First-principles data

Compound  Symmetry  Theory  Result
TiCr₂ deposited on SiGe(110)  -  DFT-r2SCAN  γ_int 0.19 J/m^2
SrFeCoSi₂  I4̄m2, #119  DFT-r2SCAN  lowest ω_opt(Γ) (< 0 if imaginary) 150.7 cm-1